First-principles data

With r²SCAN, we obtain for Zr3RhPt2Zn3 (space group P-62m) an ε″ (interband, 0.5 eV) of 112, an ε″ (interband, 0.75 eV) of 48, an ε″ (interband, 1 eV) of 36, an ε″ (interband, 1.25 eV) of 19, an ε″ (interband, 1.5 eV) of 16 and an ε″ (interband, 2 eV) of 22.

Calculations on Li3RhO4 (space group No. 65) (-1% biaxial strain in the (010) plane) with TASK yield a maximum local spin moment of 1.064 Bohr magnetons.

With PBEsol+DMFT at 600 K with a fixed double counting, we obtain for LiY2CoC2 (space group No. 136) (double counting: fixed, bands: pbesol, kelvin: 600) a magnetic-ion contribution to the states at the poorer edge of the DMFT gap (0 if there is no gap or a wide band sets it) of 0.00 %.

Calculations on Rb3CrO4 (space group No. 121) with r²SCAN yield a magnetic moment of 0.12 μB per atom.

Calculations on AuVCl6 (space group Cmcm) with r2SCAN+U+rVV10 yield a ρ of 3.81 g/cm³, an energy relative to the most stable decomposition products of 72 meV atom⁻¹ and a density of states at the Fermi energy of 0.29 per eV per atom.

Calculations on Zr2TiO6 (space group No. 136) with r²SCAN yield a relative change in cell parameter a (%) for a relative volume change of 1% of 0.40 and a percent c-axis strain at 1% volumetric strain of 0.19.

Calculations on AgMo3O4(PO4)3 (space group No. 2) with r2SCAN+U yield an oxygen 2p occupation number per atom of 4.9 and a mean energy of the filled oxygen 2p states measured from the valence band edge of -4.01 eV.

Calculations on MoCr10C3 (space group No. 225) with r²SCAN yield a molybdenum 4d occupation number per atom of 5.2, a mean energy of the filled molybdenum 4d states measured from the Fermi level of -2.44 eV, a chromium 3d occupation number per atom of 5.0, a mean energy of the filled chromium 3d states measured from the Fermi level of -2.35 eV, a carbon 2p occupation number per atom of 3.5 and a mean energy of the filled carbon 2p states measured from the Fermi level of -4.76 eV.

With r2SCAN+rVV10, we obtain for ferrite (Fe) a magnetic moment of 2.64 μB per atom. As measured, it has a saturation moment per atom of 2.22 μB (bulk).

Calculations on Pb5S2Se2Te (space group No. 12) with BLYP (remark: doubtful: it includes the strain energy of another functional's geometry) yield an enthalpy of formation of -0.50 eV per atom.

With LDA, we obtain for Zr3Ti3Te4 (space group Amm2) (+2% uniaxial strain along [100]) a calculated Eg of 0.00 eV.

With r2SCAN+U, we obtain for CoSO4·H2O (space group No. 15) an elastic modulus c44 of 27.8 GPa, an elastic modulus c55 of 40.4 GPa, an elastic modulus c66 of 28.3 GPa, an elastic modulus c15 of -28.9 GPa, an elastic modulus c25 of -6.5 GPa and an elastic modulus c35 of -6.4 GPa.

With r2SCAN+U, we obtain for AlWO4 (space group No. 12) an electron–LO-phonon coupling constant αe of 3.82, an e⁻ polaron binding energy of 331 meV, a m*_pol (electron) of 11 mₑ and an average LO phonon energy of 83 meV.

With r²SCAN, we obtain for Nb4BTe5 (space group No. 12) a Nb–B nearest-neighbor distance of 2.20 Å and a Nb–Te nearest-neighbor distance of 2.76 Å.

Calculations on Ba4HfS6 (space group No. 167) (at 300 K) with r2SCAN+rVV10 yield a phonon frequency below which 50% of the heat is carried of 33 cm^-1 and a phonon frequency below which 90% of the heat is carried of 94 cm^-1.

With r²SCAN, we obtain for Ta2V3Cr (space group R-3m) an unscreened intraband plasma energy of 3.28 eV, a minimum unscreened plasma energy over polarizations of 3.17 eV, a lowest plasmon energy ħω_pl of 21.17 eV, a solar absorptance of an opaque sample of 39 %, a daylight transmittance of a 10 nm film of 11 % and a width of the energy range where the principal components of Re ε differ in sign of 0.00 eV.

With r2SCAN+rVV10, we obtain for Tl2HgSnS4 (space group No. 121) a Sn–S nearest-neighbor distance of 2.42 Å, a Hg–S nearest-neighbor distance of 2.61 Å and a Tl–S nearest-neighbor distance of 3.27 Å.

Calculations on C14H18N12NiO8 (space group No. 2) with r2SCAN+rVV10 yield an O–H nearest-neighbor distance of 0.97 Å, a C–H nearest-neighbor distance of 1.08 Å, a C–O nearest-neighbor distance of 1.25 Å, a dNN(N–N) of 1.31 Å, a C–N nearest-neighbor distance of 1.33 Å and a Ni–O nearest-neighbor distance of 2.04 Å.

Calculations on Mn2Hf3MoN3 (space group No. 123) with PBEsol+DMFT at 600 K, paramagnetic yield a m*/m_DFT from DMFT of 1.97, a Sommerfeld coefficient γ per formula unit from DMFT of 31.5 mJ/(mol K²), a DMFT instantaneous local magnetic moment of 2.13 Bohr magnetons, a long-time local moment from DMFT of 0.92 Bohr magnetons and a PM-state E_gap (DMFT) of 0.0 eV.

Calculations on K2S2O5 (space group P21/m) (-1.5% biaxial strain in the (001) plane) with HSE06+BSE yield a binding energy of the first direct exciton of 2.087 eV, an optical gap (lowest bright exciton) of 2.896 eV and a 589 nm refractive index with excitonic contributions included of 1.726.

With r2SCAN with HSE06 band edges, we obtain for substitutional nitrogen on the oxygen site (N_O) in Sr2CuO2Br (space group No. 166) (in the growth that favours it most) a formation energy (charge +1, Fermi level at VBM) of 2.54 eV, a formation energy (charge 0, Fermi level at VBM) of 3.59 eV and a formation energy (charge -1, Fermi level at VBM) of 5.97 eV.

With r²SCAN, we obtain for CaIr2P2 (space group P3221) (remark: signs depend on the cell's orientation) an e11 of 1.13 C/m2 and an e14 of -0.65 C/m2.

Calculations on Tl3Pb2PaS6 (space group No. 12) with r2SCAN+rVV10 yield an enthalpy of formation of -0.98 eV per atom.

With r²SCAN, we obtain for YZrGa (space group I4/mmm) an enthalpy of formation of -0.53 eV per atom.

Calculations on cubic K3Bi with r²SCAN yield a calculated largest energy gap near the Fermi level of 0.726 eV and a calculated energy gap between occupied and unoccupied states of 0.726 eV.

Calculations on Ba3YTi2O9 (space group No. 164) with r²SCAN yield a modulus of elasticity in shear of 73.9 GPa, a modulus of elasticity of 187 GPa, a ν of 0.27, a ρ of 5.79 g/cm³, a bulk modulus of 135 GPa and an AU of 0.02.

With r²SCAN, we obtain for Ba2MoO5 (space group No. 1) (remark: signs depend on the cell's orientation) an electro-optic tensor element r22 of -0.06 pm/V, an electro-optic tensor element r51 of -0.03 pm/V, an electro-optic tensor element r43 of -0.03 pm/V, an electro-optic tensor element r31 of -0.02 pm/V, an electro-optic tensor element r63 of 0.02 pm/V and an electro-optic tensor element r33 of -0.02 pm/V.

Calculations on TiPt2Se6 (space group No. 164) (at 8 GPa) with r²SCAN yield an electronic density of states near the Fermi level (within about 0.2 eV) of 0.245 states/eV per atom.

Calculations on CaY2Pt2 (space group P4/mbm) with r²SCAN yield a Re εr at 633 nm wavelength of -6.4 and an optical dielectric constant (imaginary part, 633 nm) of 14.

With r²SCAN, we obtain for TiMoRu6 (space group P4/mmm) a volume of 14.1 A^3/atom.

With r²SCAN, we obtain for MgAg3Au2 (space group No. 155) an elastic modulus c11 of 164 GPa, an elastic modulus c12 of 101 GPa, an elastic modulus c13 of 70.9 GPa, an elastic modulus c33 of 168 GPa, an elastic modulus c44 of 22.4 GPa and an elastic modulus c14 of 0.4 GPa.

With r²SCAN, we obtain for Ni3GaGe3 (space group No. 148) a Re εr at 633 nm wavelength of 1.3 and an optical dielectric constant (imaginary part, 633 nm) of 22.